[PBEsol with the dimer method] −2.5%-strained InP with one In atom knocked off its site: recombination barrier = 0.588 eV